According to GGA-PBEsol, GaBr2I [P6_3/mmc, hexagonal] has a unit cell volume (8 atoms) of 307.6 Å³ and a volume per atom of 38.45 Å³.